First-principles data

With HSE06+SOC, we obtain for mobile electrons in potassium diselenide (No. 189) a thermoelectric power at 300 K and a carrier density of 1e+18 cm⁻³ of -484 μV K⁻¹, a thermoelectric power at 300 K and a carrier density of 1e+19 cm⁻³ of -291 μV K⁻¹, a thermoelectric power at 300 K and a carrier density of 1e+20 cm⁻³ of -131 μV K⁻¹ and a thermoelectric power at 300 K and a carrier density of 1e+21 cm⁻³ of -64 μV K⁻¹.